First-principles data

DFT (r2SCAN) gives InGa2AlP4 (R3m, #160) (remark: doubtful) a c-axis phonon thermal conductivity κph at room temperature of 21.30 W m⁻¹ K⁻¹.
DFT (r2SCAN) predicts that anatase-type zirconium(IV) oxide (I41/amd, #141) (+2.4% biaxial strain parallel to (110)) (remark: doubtful: two programs disagree under PBEsol) has a c-axis phonon thermal conductivity κph at room temperature of 8.389 W m⁻¹ K⁻¹. Measurements on unstrained ZrO2 (phase not stated) find a thermal conductivity of 0.0195 W/(cm K), or 1.95 W/(m K) (ceramic, 298 K).
DFT (PBEsol) gives In2PN (P-4m2, #115) (remark: doubtful: two programs disagree under PBEsol; metallic, and in good metals electrons carry most of the heat; the lattice part leaves out scattering by electrons, so may be too high) a c-axis phonon thermal conductivity κph at room temperature of 23.78 W m⁻¹ K⁻¹.